{"compound": "B4 Ga2 V3", "space_group": "No. 164", "method": "PBE", "magnetic moment [μB per formula unit]": 0.00}
{"compound": "Ca1 Fe2 La1 O6", "space_group": "No. 11", "method": "r2SCAN+U", "magnetic moment [μB per formula unit]": 4.0}
{"compound": "Cd3 Li1", "space_group": "No. 139", "method": "PBEsol", "magnetic moment [μB per formula unit]": 0.00}
{"compound": "Ca1 Hg2 Y1", "space_group": "No. 225", "method": "r²SCAN", "magnetic moment [μB per formula unit]": 0.00}
{"compound": "Nb1 O5 Rb1 Ti1", "space_group": "No. 62", "method": "r²SCAN", "magnetic moment [μB per formula unit]": 0.00}
{"compound": "In3 Mg1", "space_group": "No. 221", "method": "r2SCAN+rVV10", "magnetic moment [μB per formula unit]": 0.00}
{"compound": "Ni4 O12 Sb2 Zn3", "space_group": "No. 15", "method": "r2SCAN+U", "magnetic moment [μB per formula unit]": 0.00}
{"compound": "Ag8 Bi7 Cl40 K8 Rh1", "space_group": "No. 2", "method": "HSEsol", "magnetic moment [μB per formula unit]": 0.00}